{"formula": "Pd5SnAs", "sg": "P4/mmm", "xc": "r²SCAN", "ΔH_f [eV/atom]": -0.48}
{"formula": "orthorhombic MgPdAu₆", "sg": "Fmmm, #69", "xc": "r²SCAN", "ΔH_f [eV/atom]": -0.25}
{"formula": "hexagonal FrScS₂", "sg": "P6₃/mmc, #194", "xc": "SG4", "ΔH_f [eV/atom]": -1.62}
{"formula": "La3NiFeS7", "sg": "P63", "xc": "r²SCAN", "ΔH_f [eV/atom]": -1.78}
{"formula": "monoclinic Pd₂PtTe₄", "sg": "C2/m, #12", "xc": "r²SCAN", "ΔH_f [eV/atom]": -0.31}
{"formula": "tetragonal Ba₂PdAu₇", "sg": "P4̄m2, #115", "xc": "r²SCAN", "ΔH_f [eV/atom]": -0.51}
{"formula": "Sr2Au6Sn3", "sg": "P-62m", "xc": "r²SCAN", "ΔH_f [eV/atom]": -0.48}
{"formula": "cubic ScCoPdAl", "sg": "F4̄3m, #216", "xc": "r²SCAN", "ΔH_f [eV/atom]": -0.70}
{"formula": "trigonal Y₂RuGa₆", "sg": "P3̄m1, #164", "xc": "r²SCAN", "ΔH_f [eV/atom]": -0.56}
{"formula": "orthorhombic MgAu₈In₂", "sg": "Immm, #71", "xc": "r²SCAN", "ΔH_f [eV/atom]": -0.24}
{"formula": "triclinic Mn₂CrSe₄", "sg": "P1̄, #2", "xc": "r²SCAN", "ΔH_f [eV/atom]": -0.81}
{"formula": "monoclinic Eu₂O₂(SO₄)", "sg": "C2/c, #15", "xc": "r2SCANh", "ΔH_f [eV/atom]": -2.59}